FePd4Pt4 (I4/mmm, no. 139)
functional: r2SCAN
Fe magnetic moment: 3.56 μB
Pd magnetic moment: 0.40 μB
Pt magnetic moment: 0.46 μB

CsGdZnSe3 (Cmcm, no. 63), at 600 K
functional: r²SCAN+rVV10
phonon frequency below which 50% of the heat is carried for a grain size of 100 nm: 43 cm^-1
phonon frequency below which 90% of the heat is carried for a grain size of 100 nm: 133 cm^-1

NaBiMnCl6 (P-31c)
functional: r²SCAN+U+rVV10
calculated electronic band gap: 3.98 eV

FeNiB2 (Amm2)
functional: r2SCAN
modulus of rigidity: 155 GPa
Young modulus: 388 GPa
Poisson's ratio ν: 0.25
mass per unit volume: 7.10 g/cm^3
hydrostatic bulk modulus: 260 GPa
universal elastic anisotropy index: 0.17

Ti5Ge4 (Pnma, no. 62), (031) surface plane
functional: r2SCAN
vacuum work function: 4.20 eV

SrLaMn2O6 (I-42m, no. 121)
functional: r²SCAN+U
mass per unit volume: 6.24 g/cm^3
experimental value: La0.5Sr0.5MnO3 (alloy, rhombohedral perovskite, R-3c): density = 6.24 g/cm³ (powder XRD Rietveld)

TaNbPt2 (Cmmm)
functional: r2SCAN
modulus of rigidity: 127 GPa
Young modulus: 327 GPa
Poisson's ratio ν: 0.29
mass per unit volume: 17.1 g/cm^3
hydrostatic bulk modulus: 258 GPa
universal elastic anisotropy index: 1.1

Ag5Sc2F12 (C2/m)
functional: r2SCAN
formation energy: -2.44 eV/atom